Q: What does HSE06 hybrid DFT give for Mg on Hf's site next to Sr on Hf's site in HfZrO4 in Pc (an ordered alloy) (remark: the host may rearrange around Mg_Hf–Sr_Hf(+2))?
A: The net spin moment (charge +2) is 2 μB.

Task: estimate the HSE06 hybrid DFT result for a vacant P site neighboring an O-for-P substitution in InP (remark: the host may rearrange around O_P–v_P(+2)).
Answer: net spin moment (charge +2) 0 μB

Task: estimate the HSE06 hybrid DFT result for As on Si's site next to interstitial O in diamond cubic Si in Fd-3m.
Answer: net spin moment (charge +1) 0 μB

Task: estimate the HSE06 hybrid DFT result for Cl on O's site next to S on O's site in beta-Ga2O3 in C2/m (remark: Cl_O–S_O(+5) may not be converged).
Answer: net spin moment (charge +5) 0 μB

Q: What does HSE06 hybrid DFT give for a Li-for-Ga substitution in GaN?
A: The net spin moment (charge 0) is 2 μB, the net spin moment (charge -1) is 1 μB and the net spin moment (charge -2) is 0 μB.

Q: What does HSE06 hybrid DFT give for F in an interstitial position neighboring a Si-for-Ga substitution in InGaZnO4 in P2/m (ordered alloy) (remark: Si_Ga–F_i(0) can rearrange into a lower defect; Si_Ga–F_i can rearrange into a lower defect)?
A: The net spin moment (charge 0) is 0 μB.

Q: What does HSE06 hybrid DFT give for a vacant Si site neighboring a P-for-Si substitution in 4H-SiC (remark: P_Si–v_Si can rearrange into a lower defect; another spin is within 0.1 eV)?
A: The net spin moment (charge 0) is 3 μB.

Task: estimate the HSE06 hybrid DFT result for a Mg-for-Si substitution neighboring a Hf-for-Si substitution in alpha-quartz SiO2.
Answer: net spin moment (charge -1) 1 μB and net spin moment (charge -2) 0 μB

Q: What does HSE06 hybrid DFT give for a Si antisite on the N site neighboring a B-for-Si substitution in beta-Si3N4 in P63/m (remark: B_Si–Si_N can rearrange into a lower defect)?
A: The net spin moment (charge +2) is 0 μB and the net spin moment (charge +1) is 1 μB.

Task: estimate the HSE06 hybrid DFT result for Li in an interstitial position neighboring an Y-for-Hf substitution in baddeleyite-type HfO2.
Answer: net spin moment (charge +1) 1 μB and net spin moment (charge 0) 0 μB

Q: What does HSE06 hybrid DFT give for interstitial C neighboring a P substitutional in cubic diamond (C) (remark: the host may rearrange around P_C–C_i(-1))?
A: The net spin moment (charge -1) is 0 μB.